Simulation summary

divanadium pentoxide (V₂O₅) in P4/n, no. 85 by r2SCAN+rVV10 -> cell volume V (Z = 2) 168.8 Å³
CaBiO(PO₄) in P2₁/c, no. 14 by r2SCAN+rVV10 -> cell volume V 465.0 Å³, number of atoms in the cell 32
LiAlOS in Pmc2₁, no. 26 by DFT-r2SCAN -> cell volume V 120.9 Å³, number of atoms in the cell 8, volume per atom 15.11 Å³
Sn₃PbSi₂ in Imm2, no. 44 by PET-OMAD-S (machine-learned potential) -> cell volume V (Z = 2) 363.3 Å³